DFT results

At the r2SCAN level, tetragonal Si3SrZn4 [P4/mmm] (remark: metallic, and in good metals electrons carry most of the heat) shows a ratio of bulk to shear moduli (K/G) of 1.80, a longitudinal elastic wave velocity (v_l) of 5.15 km s⁻¹, a sound velocity v_T (shear mode) of 2.91 km s⁻¹, an average speed of sound of 3.24 km s⁻¹, a Debye temperature T_D of 367 K and a minimum lattice thermal conductivity of 0.89 W/m-K. At the MS-B86bl level, tetragonal La2MnNi3Pb4 [P-4m2] (remark: not the ground state; doubtful: it includes the strain energy of another functional's geometry) shows an E_form of -0.27 eV per atom. According to r2SCAN, tetragonal GeHg2P4Si [I-4] (temp. 600 K) has a κ_L of 1.1 W/m-K, an isotope-pure lattice thermal conductivity (LTC) of 1.1 W/m-K, a κ_ph with boundary scattering for 100 nm grains of 0.78 W/m-K, a thermal diffusivity of the lattice of 0.62 mm²/s, an isochoric volumetric heat capacity of 1.84 MJ/(m³ K) and a heat-capacity-weighted relative anharmonic linewidth (% of phonon frequency) of 3.0. According to r2SCAN, SrCa5S6 [C2/m] (at 300 K) has a phonon frequency below which 50% of the heat is carried for a grain size of 100 nm of 110 cm⁻¹ and a phonon frequency below which 90% of the heat is carried for a grain size of 100 nm of 201 cm⁻¹. At the r²SCAN+rVV10 with HSE06 band edges level, F on the S site in rhombohedral platinum(IV) sulfide (PtS2) [R-3m] (at the chemical potential limit most favorable to the defect) shows a formation energy at the VBM for charge state +1 of 0.15 eV, a formation energy at the VBM for charge state 0 of 1.29 eV, a formation energy at the VBM for charge state -1 of 3.05 eV, a formation energy at the VBM for charge state -2 of 5.22 eV and a formation energy at the VBM for charge state -3 of 7.62 eV. At the r2SCAN level, tetragonal GaPt2SbTi2 [I-42d] (temp. 300 K) shows a median mean free path (MFP) of heat-conducting phonons of 160 nm, a median speed of heat-carrying phonons of 2.4 km s⁻¹ and a median heat-carrier lifetime of 47 ps. At the LDA+SOC level, monoclinic Cu2FeO6Sr3 [C2/m] shows a magnetic moment of 0.27 Bohr magnetons per atom. According to PBEsol, cubic AlCuNbNi [F-43m] has an E_form of -0.29 eV per atom. According to r²SCAN with spin–orbit coupling, tetragonal CCoInNi2 [P4/mmm] has an E_MAE of 0.48 meV per magnetic atom, an anisotropy field of 12 T, a magnetic hardness parameter κ of 4.51, a theoretical maximum energy product of 17 kJ/m³ and a spin magnetization of 0.29 T. At the HSE06 level, N on the S site in tetragonal P2S6Zr [P4_2/m] (Wyckoff position 8k (0.21, 0.31, 0.18)) shows a trap level E_t − E_v (+/-) of 0.71 eV and a trap depth E_c − E_t (+/-) of 1.79 eV. According to r²SCAN+rVV10 and r²SCAN, cubic thallium tantalum selenide (Tl3TaSe4) [I-43m] has a Raman shift Δν̃ of the most intense peak of 98 cm⁻¹, a percent area of the most intense Raman band of 81, a Raman efficiency (strongest line) of 8200 ×10⁻⁹ per cm per sr, a differential Raman cross section per unit volume summed over all lines of 10000 ×10⁻⁹ per cm per sr and an average ion-clamped dielectric constant of 7.24. According to r²SCAN+U, rhombohedral Ca3MnO8Sr4 [R-3m] has a vib. free energy (50 K) of 46 meV/atom, a vib. free energy (100 K) of 44 meV/atom, a vib. free energy (200 K) of 31 meV/atom, a vib. free energy (298 K) of 10 meV/atom, a vib. free energy (600 K) of -97 meV/atom and a vib. free energy (1000 K) of -297 meV/atom. According to r²SCAN with HSE06 band edges, Ru on Sn's site in rutile SnO2 [P42/mnm] (in the growth that favours it most) has a midgap formation energy of 0.15 eV. At the TPSS level, Na8Se3S [Pm-3m] shows a volume per atom of 26.0 A^3/atom. According to r²SCAN+U and HSE06, triclinic FeO6Sc2Ti [P1] (remark: signs depend on the cell's orientation) has a piezoelectric charge coefficient d11 of -1.1 pC/N, a piezoelectric charge coefficient d12 of 1.2 pC/N, a piezoelectric charge coefficient d13 of -0.1 pC/N, a piezoelectric charge coefficient d14 of 7.7 pC/N, a piezoelectric charge coefficient d15 of -4.3 pC/N and a piezoelectric charge coefficient d16 of 2.9 pC/N. According to HSE06 with spin–orbit coupling, holes in K3ZnH5 [I4/mcm] has a Seebeck coefficient at 600 K and a carrier concentration of 1e+18 cm⁻³ of 722 μV K⁻¹, a Seebeck coefficient at 600 K and a carrier concentration of 1e+19 cm⁻³ of 524 μV K⁻¹, a Seebeck coefficient at 600 K and a carrier concentration of 1e+20 cm⁻³ of 329 μV K⁻¹ and a Seebeck coefficient at 600 K and a carrier concentration of 1e+21 cm⁻³ of 147 μV K⁻¹.